First-principles data

DFT (r2SCAN) predicts that Ca₂Cu₂SSi₂Y (P2₁/m, #11) has an electrical resistivity of a square nanowire 8 nm wide at 300 K (r2SCAN, with any SOC correction) of 44.4 μΩ-cm, an electron Drude lifetime τD at T = 300 K from r2SCAN, with spin–orbit correction if any of 9.7 fs, an electrical resistivity due to phonon scattering at 77 K in the Ziman approximation, using r2SCAN with any correction for spin-orbit interaction of 6.78 μΩ-cm, a Drude plasma frequency from r2SCAN, SOC-corrected where applicable of 3.22 eV, a temperature coefficient of the phonon-limited resistivity at 300 K (r2SCAN, with any spin-orbit correction) of 0.375 % per K and a resistivity anisotropy ρ_max/ρ_min of 25.40.

DFT (r2SCAN) gives Na3LuF7 (Cm) a magnetization M of 0.1 μB per atom.

r2SCAN+U gives Ag2NiTeO6 (P-1) a formation energy from the elements of -0.7 eV/atom.

r2SCAN+rVV10 predicts that C₉H₁₂ClN₃O₄ (P1̄, #2) has a hole effective mass at 3° from the a axis of 3.2 m_0 and an effective mass of holes at 4° to the b-axis of 18 m_0.

DFT (r2SCAN) predicts that CTaTi₃ (C2/m, #12) has an ωp of 2.49 eV, a root-mean-square Fermi velocity of 1.81 ×10⁵ m/s, a bulk resistivity × electron mean free path of 16.1 ×10⁻¹⁶ Ω m², a lowest free-carrier plasma energy of 2.14 eV, a highest plasma frequency ωp in any direction of 2.80 eV and a resistivity–mean free path product along the best axis of 13.5 ×10⁻¹⁶ Ω m².

hybrid DFT (HSE06) gives O_F in CsF₆HgSc (P312, #149) (5.56% O) an a-axis lattice constant of 5.949 angstrom, a unit cell dimension c of 6.302 angstrom, an average nearest-neighbor distance at the doped site of 2.090 angstrom and a volume change per atom of 0.755 %.

DFT (r2SCAN) gives PdY₂Zn₇ (P4̄m2, #115) an electric field gradient Vzz at Y of 2.98 ×10²¹ V/m², an electric field gradient asymmetry η at the yttrium nucleus of 0.18, an electric field gradient Vzz at Pd of -5.08 ×10²¹ V/m², an electric field gradient asymmetry η at the palladium nucleus of 0.00, a magnitude of CQ(Pd) of 81.0 MHz and a frequency of the uppermost Pd NQR line of 24.3 MHz.

DFT (r2SCAN) predicts that AgCrO₄ (P2₁/c, #14) has an E_above_hull of 61 meV/atom, a cohesive energy (E_coh) of 4.16 eV/atom and a density of 4.35 g/cm^3.